{"formula": "trigonal MgMnSnF6", "sg": "P312", "xc": "r²SCAN+U", "magnetisation μ0M [T]": 0.45}
{"formula": "Rb3Pu3TaSe8", "sg": "R-3m", "xc": "r²SCAN+rVV10", "magnetisation μ0M [T]": 0.39, "spin polarization of the density of states at the Fermi level [%]": 100}
{"formula": "orthorhombic Fe5CuAl6", "sg": "Cmmm", "xc": "DFT (r2SCAN)", "magnetisation μ0M [T]": 0.24, "spin polarization of the density of states at the Fermi level [%]": 14}
{"formula": "monoclinic FePt2Cu2", "sg": "C2/m", "xc": "DFT (r2SCAN)", "magnetisation μ0M [T]": 0.66, "spin polarization of the density of states at the Fermi level [%]": -25}